Compound & Symmetry & Method & Remark & Magnetic moment per atom [μ_B/atom] \\
\hline
Ag$_{3}$FeSc$_{3}$RhO$_{9}$ & No. 156 & r2SCAN+U & the magnetic order is undecided & 0.10 \\
Rb$_{2}$Zn$_{3}$SiP$_{4}$ & No. 21 & r2SCAN+rVV10 & - & 0.00 \\